DFT (r2SCAN) run on Sr2Gd5Sb3Te4 in I4/mmm finished: net moment = 0.00 μB/formula unit